{"compound": "intermetallic UPb3", "space_group": "P4/mmm, No. 123", "method": "LDA", "net magnetic moment [μB/formula unit]": 0.00}
{"compound": "LuCo2PH", "space_group": "Cmcm", "method": "r²SCAN", "magnetic moment per formula unit [μB]": 0.00}
{"compound": "Co2Ni5Si", "space_group": "P4/mmm", "method": "r²SCAN", "total magnetic moment [μB/formula unit]": 6.04}
{"compound": "intermetallic ScPdSn", "space_group": "P-62m, No. 189", "method": "r²SCAN", "total spin moment per formula unit [μB]": 0.00}
{"compound": "InAlSi2Se4S2", "space_group": "C2", "method": "r2SCAN+rVV10", "total magnetic moment [μB/formula unit]": 0.00}
{"compound": "VBrCl", "space_group": "P3m1, No. 156", "method": "rVV10", "remark": "not the ground state", "net magnetisation [μB per formula unit]": 3.0}
{"compound": "Mg3CoO4", "space_group": "Pm-3m", "method": "r²SCAN", "total magnetic moment per formula unit [μB]": 0.00}
{"compound": "half-Heusler ErAuSn", "space_group": "F-43m", "method": "r²SCAN", "remark": "other calculations of this phase find no net moment", "magnetic moment [μB per formula unit]": 2.91}
{"compound": "Ti5SiAs2", "space_group": "I4/mcm, No. 140", "method": "PBEsol", "net magnetisation [μB per formula unit]": 0.00}
{"compound": "intermetallic Pd3CoAg2", "space_group": "P4/mmm, No. 123", "method": "rVV10", "remark": "another spin order may be lower", "total spin moment per formula unit [μB]": 2.48}
{"compound": "W2MoSe4S2", "space_group": "P3m1", "method": "r2SCAN+D4", "net magnetic moment [μB per formula unit]": 0.00}
{"compound": "intermetallic Th2Cu2Pb", "space_group": "Cmmm, No. 65", "method": "r²SCAN", "total magnetic moment [μB/formula unit]": 0.00}
{"compound": "Zr4GaSi3 (zirconium gallium silicide)", "space_group": "Cm, No. 8", "method": "r²SCAN", "magnetic moment per formula unit [μB]": 0.00}
{"compound": "intermetallic LaMnNi2", "space_group": "Cmcm, No. 63", "method": "r²SCAN", "net moment per formula unit [μB]": 0.00}
{"compound": "K2PbMnV2O8", "space_group": "P-3m1, No. 164", "method": "N12", "remark": "another spin order may be lower", "net magnetic moment [μB/formula unit]": 5.00}
{"compound": "CaY2S4", "space_group": "Imma", "method": "r²SCAN", "net magnetic moment [μB/formula unit]": 0.00}